- LiMnAl2 intermetallic (space group P4/mmm, #123): r2SCAN ferromagnetic stabilization energy relative to the lowest competing magnetic order -50 meV per magnetic atom
- chalcopyrite magnesium germanium arsenide, XPS Mg 2p3/2 signal: HSE06 binding energy relative to the valence band maximum 49.28 eV
- Ni3Fe2SbP6O24 (space group R3, #146): r2SCAN+U density of states at the Fermi level 0.18 per eV per atom
- Y4Ac2O8IBr (space group I4/mmm, #139): r2SCAN average volume per atom 19.5 Å3/atom